orthorhombic W2IrPt (Pmmm) by DFT (r2SCAN) -> elastic stiffness C11 696 GPa, elastic stiffness C12 242 GPa, elastic stiffness C13 85.2 GPa, elastic stiffness C22 558 GPa, elastic stiffness C23 216 GPa, elastic stiffness C33 691 GPa
monoclinic Ag2CdGeTe3Se (Cm) by r2SCAN+rVV10 -> B 44.4 GPa
triclinic MgV6O5F19 (P1) by r2SCAN+U+rVV10 shifted to the HSE06 gap -> RI at 589 nm (20° from the c axis) 1.81, 589 nm refractive index along an indicatrix axis inclined at 11° to a 1.87, index of refraction at 589 nm along a principal axis tilted 5° from b 1.93
cubic Ba4Pd3Si16As4 (P-43n) by DFT (r2SCAN) -> elastic shear modulus 54 GPa, elastic modulus 132 GPa
Sc5ZrGa6 (Cmmm) by DFT (r2SCAN) -> spectral extent of optical hyperbolicity 0.00 eV, average interband ε₂ between 800 and 2500 nm 30
α-BaCu2S2(001)/monoclinic Te2O5(10-1), coincidence cell 2 by r2SCAN+rVV10 with HSE06 band edges -> ΔEv (film relative to the substrate) 2.72 eV, ΔEc (film relative to the substrate) 1.41 eV
hexagonal hafnium disulfide (P6_3/mmc), fluorine-for-sulfur substitution (F_S), in the growth regime where the defect forms most readily by r2SCAN+rVV10 with HSE06 band edges -> formation energy with the Fermi level at midgap 0.26 eV
ZrTaV2Se6 (P1) by r2SCAN+rVV10 -> density 6.65 g/cc, formation energy with respect to competing phases 47 meV per atom, energy of cohesion 5.19 eV atom⁻¹
orthorhombic V5MoCr6 (Cmmm) by DFT (r2SCAN) -> total magnetic moment per atom 0.3 μB per atom
antiperovskite Sc3TlC, electron carriers by HSE06 + spin-orbit coupling -> max. power factor/τ (T = 300 K) 5.2 ×10¹⁰ W/(m K² s), max. power factor/τ (T = 600 K) 19 ×10¹⁰ W/(m K² s), max. power factor/τ (T = 900 K) 34 ×10¹⁰ W/(m K² s)
IrPTe (P213) by HSE06 + spin-orbit coupling -> 900 K conductivity-to-relaxation-time ratio (undoped) 0.0011 ×10¹⁸ per Ω m s
Zr4IrPt (P4/mcc), (101) surface, 8.4 Å film by r2SCAN+SOC -> work function φ 3.6 eV
rhombohedral Cs6ZnBr8 (R-3) by r2SCAN+rVV10 -> ΔHf -1.8 eV atom⁻¹
AgHg2InSe4 (Cm) by r2SCAN+rVV10 -> density 6.93 g/cc, formation energy with respect to competing phases 29 meV per atom, energy of cohesion 2.61 eV atom⁻¹, electronic density of states at the Fermi level N(EF) 0.01 per eV per atom
hexagonal CrCoGe (P-62m) by DFT-PBEsol -> elastic tensor component C33 305.9 GPa, elastic tensor component C44 90.10 GPa, largest local magnetic moment (spin contribution) 1.935 Bohr magnetons, isotropic Poisson ratio (VRH) 0.305, longitudinal sound velocity vl (polycrystalline) 6.047 km/s, speed of sound (shear waves, polycrystal) 3.201 km/s
orthorhombic Sc3Ag4Zn4 (Immm) by DFT (r2SCAN) -> ΔHf -0.2 eV atom⁻¹